URh2Ge2 in No. 139 by SevenNet-0 (machine-learned potential) => unit cell volume 175.3 Å³, number of formula units Z 2
CoFe2RuO6 in No. 146 by r2SCAN+U => unit cell volume (hexagonal axes, 30 atoms) 310.8 Å³
MgLaAgIn in F-43m by DFT-r2SCAN => volume of the conventional unit cell 398.5 Å³, number of atoms in the cell 16
MgTi5N6 in No. 12 by DFT-r2SCAN => unit-cell volume (24 atoms) 227.8 Å³
In3As5O12 in No. 217 by DFT-r2SCAN => cell volume 1089 Å³, number of atoms in the cell 80, volume per atom 13.61 Å³
Cs2AgSbTe4 in Fddd by r2SCAN+rVV10 => unit cell volume (64 atoms) 2529 Å³
MoFeAs in No. 62 by DFT-r2SCAN => cell volume (12 atoms) 163.0 Å³, volume per atom 13.58 Å³
AuInTe2 in No. 156 by r2SCAN+rVV10 => unit cell volume (4 atoms) 129.5 Å³
Sc2TeSe3 in P-4m2 by vdW-DF-cx => volume of the conventional unit cell (6 atoms) 129.5 Å³
BaMg2Pb2 in No. 129 by r2SCAN+rVV10 => unit cell volume 300.1 Å³, number of formula units Z 2
CaHf5Pd in P4/nmm by DFT-r2SCAN => cell volume (Z = 2) 323.0 Å³
Mg7Tl in No. 187 by DFT-r2SCAN => volume of the conventional unit cell (Z = 1) 180.1 Å³, volume per atom 22.52 Å³
Ni2AlO4 in Fd-3m by r2SCAN+U => conventional cell volume (Z = 8) 536.5 Å³
Cs2RbBiF6 in No. 225 by DFT-r2SCAN => volume of the unit cell 943.9 Å³, number of formula units Z 4
SnC in Fm-3m by DFT-PBE => cell volume (Z = 4) 110.6 Å³, volume per atom 13.82 Å³
HfZr7C4As in No. 160 by DFT-PBEsol => volume of the conventional unit cell (hexagonal axes, 39 atoms) 672.3 Å³
Ru3In2B2 in No. 65 by PET-MAD-S 1.6 (machine-learned potential) => volume of the unit cell (Z = 2) 183.9 Å³
Ni3Ga4Ge3 in Im-3m by DFT-r2SCAN => unit cell volume 594.8 Å³, number of formula units Z 4, volume per atom 14.87 Å³
TmMn6Ga6 in No. 38 by DFT-r2SCAN => volume of the conventional unit cell (Z = 2) 408.7 Å³
YPb2BiO6 in Fm-3m by SevenNet-l3i5 (machine-learned potential) => unit-cell volume 640.4 Å³, number of formula units Z 4
BeHgSi2As4 in No. 82 by DFT-HSE06 => unit cell volume (16 atoms) 340.6 Å³
FeOCl·2H2O in No. 59 by r2SCAN+U+rVV10 => unit cell volume 183.1 Å³, number of atoms in the cell 18
CdHgS2 in No. 115 by DFT-PBE => cell volume 106.2 Å³, number of formula units Z 1
CdZnGe2Sb4 in No. 82 by HISS => conventional cell volume 471.8 Å³, number of formula units Z 2